Simulation summary

Pt3In2Bi (P6/mmm)
functional: r2SCAN+rVV10
total spin moment per formula unit: 0.00 μB

Cd7PdCl12F6 (#149)
functional: HSE06+D3
magnetic moment: 0.00 μB per formula unit

Zr2Pd (#140)
functional: GGA-PBEsol
magnetic moment: 0.00 μB per formula unit

AuBi2 (#205)
functional: r²SCAN
net moment: 0.00 μB/formula unit

GdYO2(OH)2 (#6)
functional: r²SCAN
net moment per formula unit: 0.00 μB

TiIrO4 (#65)
functional: r²SCAN
magnetic moment: 0.00 μB per formula unit

FePtPd2Ni4 (#99)
functional: DFT-LDA
remark: another spin order may be lower
magnetic moment: 6.30 μB per formula unit

Sc4Pt3 (#123)
functional: r²SCAN
remark: the magnetic order is undecided
net moment per formula unit: 0.51 μB

EuIrIn4 (#63)
functional: r²SCAN
net magnetic moment: 0.00 μB per formula unit

Ti3GaO (Pm-3m)
functional: GGA-PBEsol
remark: the magnetic order is undecided
magnetic moment per formula unit: 1.06 μB

weberite-type Ag2CoGaF7
functional: r²SCAN
magnetic moment: 0.00 μB per formula unit

Ca4P6O19 (#2)
functional: r²SCAN
total magnetic moment: 0.00 μB/formula unit

PtCo4Ni (P3m1)
functional: MS-PBEl
remark: another spin order may be lower
net moment per formula unit: 8.09 μB

KBrO3 (#198)
functional: r²SCAN
net magnetisation per formula unit: 0.00 μ_B

MgGaCrS4 (#74)
functional: r²SCAN
total magnetic moment: 0.00 μB/formula unit

BiCuRuO5 (#15)
functional: r2SCAN+U
magnetic moment: 0.00 μB/formula unit

Re3Ni4Ir (P-6m2)
functional: r²SCAN
net moment: 1.85 μB/formula unit

Ce3FeC3 (#176)
functional: r²SCAN
remark: the magnetic order is undecided
magnetic moment: 4.19 μB per formula unit

Sc3FeRu2Si3 (Amm2)
functional: WC
net magnetic moment: 0.30 μB/formula unit

Pr2Co3Si5 (#72)
functional: GGA-PBE
remark: 4f moments left out
net moment per formula unit: 0.49 μB

Ta2Ge2C (#164)
functional: r²SCAN
net magnetic moment: 0.00 μB per formula unit

Cu2NiBS4 (#82)
functional: r²SCAN
total magnetic moment per formula unit: 0.00 μB

Co2Cu3 (#166)
functional: mBEEF
remark: other calculations of this phase find no net moment
total spin moment: 3.54 μB/formula unit

SiSe (#14)
functional: r²SCAN
magnetic moment: 0.00 μB/formula unit

Fe3NiCr2O8 (#12)
functional: PBE+U
remark: another spin order may be lower
net moment: 4.00 μB/formula unit

Zr3I5Cl (#12)
functional: r2SCAN+rVV10
net moment per formula unit: 0.00 μB

LuScAl2O6 (#31)
functional: r²SCAN
net magnetic moment: 0.00 μB per formula unit

C15 LaCo2
functional: r2SCAN+rVV10
remark: another spin order may be lower
net magnetic moment: 1.53 μB per formula unit

CaPbSe2 (I41/amd)
functional: r2SCAN+rVV10
net magnetisation per formula unit: 0.00 μ_B

Ni3Fe (#59)
functional: GGA-PBE
total spin moment: 4.54 μB per formula unit

Hg2Cd2ZnTe5 (I-4m2)
functional: HSE06+D3
total spin moment per formula unit: 0.00 μB

OsS2I12 (#12)
functional: vdW-DF-C09
remark: another spin order may be lower
net moment per formula unit: 1.93 μB